Computed values

According to PBE0-1/3, Au₂Mo₂O₇ (space group P1̄, No. 2) (in the unit cell of Ag₂Mo₂O₇) (remark: doubtful: a control may not isolate what it is meant to, or may not be quite as described) has a calculated band gap Eg of 3.67 eV.
According to PBEsol+SOC, Ca₂C (space group Fm3̄m, No. 225) has a calculated band gap Eg of 0.15 eV.
At the HISS+SOC level, SnMoTe4 (space group Cm) shows a calculated band gap Eg of 0.00 eV.
At the HSE06 hybrid DFT level, Rb₃ReO₄ (space group Imm2, No. 44) shows a calculated band gap Eg of 3.10 eV.
At the r2SCAN meta-GGA level, ordered In₀.₅Al₀.₅P₀.₅Sb₀.₅ (space group Pmm2, No. 25) (in the unit cell of InGaPSb) shows a calculated band gap Eg of 0.65 eV.
According to HSE06 hybrid DFT, Na₂PdTeO₆ (space group P3̄1c, No. 163) has a calculated band gap Eg of 3.41 eV.
At the DFT-LDA level, half-Heusler TiPtGe (space group F4̄3m, No. 216) (pressure: 3 GPa) shows a calculated band gap Eg of 0.89 eV.
According to r2SCAN+rVV10, Ba₂ZrSi₂ (space group Ibam, No. 72) has a calculated band gap Eg of 0.00 eV.
At the r2SCAN meta-GGA level, VMn6Al5 (space group Immm) shows a calculated band gap Eg of 0.00 eV.
According to r2SCAN+SOC, VRh (space group P4/mmm) (+2% uniaxial strain along [100], other dimensions held) has a calculated band gap Eg of 0.00 eV.
According to HSE06 hybrid DFT, C6H11NO2 (space group P-1) has a calculated band gap Eg of 6.59 eV.
According to r2SCAN+rVV10, SnSb3Te6 (space group Cm) has a calculated band gap Eg of 0.00 eV.
At the HSE03 level, Hf₂TiSe₃S₃ (space group P1, No. 1) shows a calculated band gap Eg of 0.85 eV.
At the r2SCAN meta-GGA level, BaCu₅P₃ (space group Cmcm, No. 63) shows a calculated band gap Eg of 0.00 eV.
According to HSE06 hybrid DFT, CdHg₂Se₂Te (space group Cmc2₁, No. 36) has a calculated band gap Eg of 0.45 eV.
According to BEEF-vdW, CaPtAl(010) (space group Pbcm, No. 57) (15.1 Å thin film) has a calculated band gap Eg of 0.00 eV.
At the r2SCAN meta-GGA level, TiFe₂Zn (space group P4/mmm, No. 123) (in the unit cell of TiFe₂Cd) (remark: doubtful) shows a calculated band gap Eg of 0.00 eV.
According to HSE06 hybrid DFT, Mg₂Hf₅O₁₂ (space group P1̄, No. 2) has a calculated band gap Eg of 6.35 eV.
According to HSE06 hybrid DFT, fluorite EuF₂ has a calculated band gap Eg of 2.59 eV.
At the DD-r2SCANH with spin-orbit coupling level, RbLiZnS₂ (space group I4̄m2, No. 119) shows a calculated band gap Eg of 4.74 eV.
According to r2SCAN meta-GGA, Nb₁₁W₅ (space group Pm3̄m, No. 221) has a calculated band gap Eg of 0.00 eV.
At the r2SCAN meta-GGA level, Sc₃Co₂Pd (space group P4/mmm, No. 123) shows a calculated band gap Eg of 0.00 eV.
At the r2SCAN+rVV10 level, Ag₄Sn₂Te₅ (space group R3̄m, No. 166) shows a calculated band gap Eg of 0.00 eV.
At the HSE06 hybrid DFT level, LaY₂ScTe₄ (space group P2/m, No. 10) shows a calculated band gap Eg of 0.00 eV.